Calculated properties

Crystal & Space group & Case & Functional & Remark & Result & experimental value \\
\hline
NaLiTlPO₄ & I4̄, tetragonal & - & PBEsol & doubtful & hole mass (harmonic mean over directions) 1.093 m_e & - \\
barium magnesium phosphide (BaMg₂P₂) & I4/mmm, tetragonal & - & LMBJ & - & hole mass (harmonic mean over directions) 0.606 m_e & - \\
lithium bismuth niobium oxide (LiBi₂NbO₆) & R3, rhombohedral & - & BEEF-vdW & doubtful & hole mass (harmonic mean over directions) 2.769 m_e & - \\
rubidium lithium lead fluoride (RbLiPbF₆) & P312, trigonal & on the lattice of RbLiGeF6 & BLYP & doubtful & hole mass (harmonic mean over directions) 8.855 m_e & - \\
Au2HgSiS2Se2 & Fmm2 & - & mTASK & doubtful & hole mass (harmonic mean over directions) 0.172 m_e & - \\
MnGeF4 & C2/c & - & HSE06 & - & hole mass (harmonic mean over directions) 2.454 m_e; largest spin moment on one atom 4.431 μB & - \\
CaTl2PbBr6 & R3 & - & HSE06 & doubtful & hole mass (harmonic mean over directions) 1.589 m_e & - \\
magnesium lanthanum oxide (MgLa₂O₄) & Imma, orthorhombic & - & r2SCAN & doubtful & hole mass (harmonic mean over directions) 1.508 m_e & - \\
zinc oxide (ZnO) & R3m, rhombohedral & - & PBEsol+D3 & - & hole mass (harmonic mean over directions) 0.424 m_e & ZnO (wurtzite, P63mc): hole mass 0.59 m_e (single value) \\
In6GaAlN8 & P3m1 & +2.4% biaxial strain in the (0001) plane, other dimensions held & PBEsol & doubtful: the gap is so narrow that the bands may be inverted & hole mass (harmonic mean over directions) 0.105 m_e & - \\
NaZnAsO₄ & I4̄, tetragonal & - & PBEsol & doubtful & hole mass (harmonic mean over directions) 5.636 m_e & - \\
Al2Ge4O11 & P-1 & - & r²SCAN+D3(BJ) & - & hole mass (harmonic mean over directions) 3.292 m_e; shear modulus (Hill average) 35.35 GPa; Young's modulus (Hill average) 86.40 GPa; Poisson's ratio (Hill average) 0.222 & - \\
YLa₂O₄Cl & P4/mmm, tetragonal & - & HSE12s & doubtful & hole mass (harmonic mean over directions) 1.776 m_e & - \\
C₂H₉N₄O₄Sb & Cc, monoclinic & - & rVV10 & - & hole mass (harmonic mean over directions) 2.679 m_e & - \\
zinc blende CdS & F4̄3m, cubic & +1.5% shear strain between [110] and [001] & r²SCAN+D4 & - & hole mass (harmonic mean over directions) 0.351 m_e; energy relative to the unstrained cell 0.444 meV/atom; shear stress 0.382 GPa & unstrained CdS (wurtzite, P63mc): hole mass 0.8 m_e \\
sodium selenide (NaSe) & P6₃/mmc, hexagonal & - & HSE06 & doubtful & hole mass (harmonic mean over directions) 0.781 m_e & - \\